First-principles data

Rh3Zn2Ga [Cmmm] / r²SCAN / ⟨q_Bader⟩(Rh) -0.54 e / ⟨q_Bader⟩(Zn) 0.48 e / ⟨q_Bader⟩(Ga) 0.66 e
C7H3FIN [P-1] / r2SCAN+rVV10 / ⟨q_Bader⟩(C) 0.21 e / ⟨q_Bader⟩(H) 0.10 e / ⟨q_Bader⟩(N) -1.28 e / ⟨q_Bader⟩(I) 0.19 e / ⟨q_Bader⟩(F) -0.69 e